DFT results

We ran r²SCAN on BaBiTeO6 (space group P312) and found that its Vzz(Ba) is -6.93 ×10²¹ V/m², its ηQ(Ba) is 0.00, its absolute value of the nuclear quadrupole coupling constant of barium is 39.5 MHz, its frequency of the uppermost Ba NQR line is 19.8 MHz, its Vzz(Bi) is 15.7 ×10²¹ V/m² and its ηQ(Bi) is 0.00.
We ran r2SCAN+U on CaLaCrTaO6 (space group Pc) and found that its mean combined spin moment of each Cr atom and the polarization it induces is 4 μ_B.
We ran r2SCAN+rVV10 with HSE06 band edges on the Li_Hg defect in CsLiHgS2 (space group Cmme) (under the most favorable growth conditions for the defect) and found that its formation energy with the Fermi level at midgap is 0.73 eV.
When In3Se2 (space group Fdd2) is calculated with r2SCAN+rVV10, the density of electronic states at εF is 0.15 per eV per atom.
When the LaAuO (11-20) surface (space group R-3m) (10.1-Å-thick slab) is calculated with vdW-DF2 (remark: doubtful: it includes the strain energy of another functional's geometry), the surface energy per unit area is 0.74 J/m2.
When NaBaAlF6 (space group Pna2_1) is calculated with r2SCAN shifted to the HSE06 gap, the direct-transition absorption onset at α = 1 × 10⁴ cm⁻¹ is 9.76 eV, the calculated absorption onset energy minus bandgap is 0.28 eV, the direct-transition absorption onset at α = 10 × 10⁴ cm⁻¹ is 10.32 eV, the direct absorption coefficient at 589 nm is 0.00 per μm and the maximum theoretical PV efficiency for a 0.5-micrometer-thick absorber (direct absorption only) is 0.0 %.
We ran r2SCAN+rVV10 with HSE06 band edges on Fe(110) on NaF(110) (rock salt structure) and found that its barrier height ΦBn is 2.77 eV.
We ran HISS+SOC on Mo2N (dimolybdenum nitride) (space group R-3m) (at 8 gigapascals) and found that its lowest optical phonon frequency at Γ (imaginary shown as negative) is 131.3 1/cm.
We ran r²SCAN on Zn3TeS2 (space group Cc) (at 600 K) and found that its median MFP of heat-carrying phonons is 93 nm, its median vg of heat-carrying phonons is 2.4 km s⁻¹ and its median relaxation time τ of the heat carriers is 38 ps.
We ran HSE06 on Mg3Mn2HgSe6 (space group P3m1) (remark: not the ground state) and found that its lowest optical phonon frequency at Γ (imaginary shown as negative) is 22.71 1/cm.
We ran HSE06 on LiCuO2 (space group Fd-3m) and found that its volume is 8.5 Å^3/atom.
When Mg3In2Sn6 (space group P-1) is calculated with r²SCAN, the elastic tensor component C45 is 0.6 GPa, the elastic tensor component C46 is 0.5 GPa and the elastic tensor component C56 is 2.0 GPa.
When CV2 (space group P-3m1) (under uniaxial strain of +2.4% in the [11-20] direction, other dimensions fixed) is calculated with GFN1-xTB (tight binding), the strain energy is 5.560 meV/atom and the σ_uniaxial (tensile > 0) is 5.481 GPa.
When L12 LuAl3 is calculated with r2SCAN + spin-orbit coupling (remark: The undoped crystal's own electrons and holes change the coefficient by 10 μV/K or more up to 10²¹ per cm³ at 300 K, up to 10²¹ at 600 K and up to 10²¹ at 900 K, and the second set's often at heavier doping and lower temperature too. Those values, of which some even have their sign reversed, hang on the overlap, and on giving electrons and holes the same relaxation time. r2SCAN can close a real gap. HSE06 gives these bands no gap), the electrical conductivity per relaxation time σ/τ of the undoped material at 300 K is 780 ×10¹⁸ per Ω m s, the electrical conductivity per relaxation time σ/τ of the undoped material at 600 K is 780 ×10¹⁸ per Ω m s and the electrical conductivity per relaxation time σ/τ of the undoped material at 900 K is 780 ×10¹⁸ per Ω m s.
When Pnma antimony trisulfide (100) on a R-3m Bi2GeTe4(0001) substrate is calculated with r2SCAN+rVV10 with HSE06 band edges, the valence band offset ΔEv (positive if lower in Bi2GeTe4) is -0.534 eV.
We ran HSE06 on HoIn3 (space group Pm-3m) and found that its net spin moment is 1.01 Bohr magnetons per atom.
We ran HSE06 + spin-orbit coupling on holes in ZnWN2 (space group P63/mmc) and found that its (S²σ/τ)_max at T = 300 K is 3.1 ×10¹⁰ W/(m K² s) and its (S²σ/τ)_max at T = 900 K is 18 ×10¹⁰ W/(m K² s).
When P on Si's site in chalcopyrite BeSiAs2 (space group I-42d) is calculated with HSE06, the ε(+1/0) − Ev is 1.37 eV and the Ec − ε(+1/0) is 0.28 eV.
When CaMnOSe (space group Cmc2_1) is calculated with r²SCAN, the constant-volume specific heat capacity at 298 K is 0.467 kJ/(kg K).
We ran r²SCAN on kappa-phase Hf9Mo4S and found that its shear modulus μ is 33.9 GPa, its modulus of elasticity in tension is 94.0 GPa, its Poisson ratio (ν) is 0.39, its volumetric mass density is 12.2 g/cc and its inverse volume compressibility is 139 GPa.
We ran PBEsol on TlIn4Cl2Br3 (space group C2/m) (remark: doubtful: the cell and its end members may not have kept one structure) and found that its energy relative to the composition-weighted average of Tl5Cl2Br3 and In5Cl2Br3 in their C2/m forms is -0.201 meV/atom.
When Ni5RhIn3Sn3 (space group Pmm2) is calculated with r²SCAN, the resistivity × MFP, worst axis is 36.4 ×10⁻¹⁶ Ω m².
We ran PBEsol+DMFT at 600 K with a fixed double counting, paramagnetic on MgTi4Co5 (space group P4/mmm) and found that its DMFT bandgap Eg in the PM phase is 0.0 eV, its m*/m_band (DMFT) is 1.60, its γ per formula unit (DMFT) is 42.2 mJ/(mol K²), its largest DMFT instantaneous on-site magnetic moment (z component) is 1.62 μ_B and its largest long-lived local moment along one axis in paramagnetic DMFT is 0.48 μ_B.
When Ti4Ga2GeC (space group P-6m2) (superlattice, 2/2 stacking) is calculated with r²SCAN, the density of states within about 0.4 eV of the Fermi energy is 0.611 states/eV per atom.
We ran r2SCAN+rVV10 on Cu4WSe5 (space group P2/c) and found that its volume is 21.0 Å^3/atom.
When Fr2RbYbCl6 (space group Fm-3m) is calculated with r2SCAN+rVV10, the Vzz(Fr) is -0.76 ×10²¹ V/m², the ηQ(Fr) is 0.00, the Vzz(Rb) is 0.39 ×10²¹ V/m², the ηQ(Rb) is 0.00, the absolute value of the nuclear quadrupole coupling constant of rubidium is 1.25 MHz and the frequency of the uppermost Rb NQR line is 0.624 MHz.
When the Ge_Sb defect in AgSbF6 (silver hexafluoroantimonate(V)) (space group Ia-3) (under the most favorable growth conditions for the defect) is calculated with r2SCAN with HSE06 band edges (remark: further charges may be stable), the defect formation energy at the valence band maximum (q = -1) is 1.66 eV.
We ran r²SCAN on CuZnSnO4 (space group Imma) (T = 300 K) and found that its κL along a in a single 100 nm grain is 8.5 W/(m K), its lattice thermal conductivity along the b axis within a single 100 nm grain is 12 W/(m K) and its single-grain lattice thermal conductivity κl (c axis, 100 nm grain) is 6.2 W/(m K).
When Zr3Ni2PtZn3 (space group P-62m) is calculated with r²SCAN, the absolute value of the nuclear quadrupole coupling constant of nickel is 26.0 MHz, the frequency of the uppermost Ni NQR line is 13.0 MHz, the Vzz(Zn) is 1.43 ×10²¹ V/m², the ηQ(Zn) is 0.24, the absolute value of the nuclear quadrupole coupling constant of zinc is 4.22 MHz and the frequency of the uppermost Zn NQR line is 1.25 MHz.
We ran r²SCAN on PtCu2AuZn4 (space group Pmm2) (remark: metallic, and in good metals electrons carry most of the heat) and found that its bulk-to-shear modulus ratio is 3.88, its longitudinal wave velocity is 4.08 km s⁻¹, its shear wave velocity is 1.79 km s⁻¹, its vm is 2.02 km s⁻¹, its Debye characteristic temperature is 251 K and its κph,min is 0.74 W/(m K).
When P-6m2 WC(11-20) on Pbcn W2C(010) is calculated with r2SCAN+rVV10, the ideal work of separation is 5.66 J/m2, the d_min (film–substrate) is 2.03 angstrom and the work function difference (WC minus W2C) is 0.138 eV.
When BaIn2Si2 (space group Cmcm) is calculated with r²SCAN, the Vzz(Ba) is -4.46 ×10²¹ V/m², the ηQ(Ba) is 0.31, the absolute value of the nuclear quadrupole coupling constant of barium is 25.5 MHz, the frequency of the uppermost Ba NQR line is 12.9 MHz, the Vzz(In) is 5.28 ×10²¹ V/m² and the ηQ(In) is 0.09.